Pca21 HfO2(110) on Fm-3m Au(110); r²SCAN+rVV10 (remark: this method missed its lab check); total (electronic + ionic) out-of-plane dielectric constant of the film: 20.9
Pnma SrHfO3(001) on Fm-3m Ni(110); r²SCAN+rVV10 (remark: this method missed its lab check); total (electronic + ionic) out-of-plane dielectric constant of the film: 26.3
cubic NiSi2(110) covered by cubic BaZrO3(110); r²SCAN+rVV10 (remark: it rests on a soft mode; this method missed its lab check); total (electronic + ionic) out-of-plane dielectric constant of the film: 48.6
hexagonal WN(10-12) covered by orthorhombic SrHfO3(010); r²SCAN+rVV10 (remark: this method missed its lab check); total (electronic + ionic) out-of-plane dielectric constant of the film: 28.7
P41212 SiO2(101) on monolayer MoS2; r²SCAN+rVV10 (remark: this method missed its lab check); total (electronic + ionic) out-of-plane dielectric constant of the film: 4.08